| Compound | Space group | Method | Result |
|---|---|---|---|
| Ni4Pd3 | I4/mmm | PBEsol+DMFT | γel 147.63 mJ/(mol K²) |
| CsI3 (cesium triiodide) | Pnma | r2SCAN+rVV10 | Cv (T = 50 K) 74.4 J/(mol K); Cv (T = 100 K) 91.6 J/(mol K); Cv (T = 200 K) 97.6 J/(mol K); Cv (T = 298 K) 98.8 J/(mol K); Cv (T = 600 K) 99.6 J/(mol K); Cv (T = 1000 K) 99.6 J/(mol K) |
| EuPSe3 | P21/c | r2SCAN+rVV10 | Cv (T = 50 K) 50.5 J/(mol K); Cv (T = 100 K) 83.5 J/(mol K); Cv (T = 200 K) 106.5 J/(mol K); Cv (T = 298 K) 115.0 J/(mol K); Cv (T = 600 K) 122.0 J/(mol K); Cv (T = 1000 K) 123.5 J/(mol K) |
| Ti8BiSb2 | C2/m | r²SCAN | energy above the convex hull 75 meV/atom; E_coh per atom 4.39 eV atom⁻¹; density of states at the Fermi level 0.55 per eV per atom; bare electronic specific heat coefficient γ 14.3 mJ/(mol K²); mass density 6.68 g/cc; formation energy per atom including spin-orbit coupling -0.303 eV atom⁻¹ |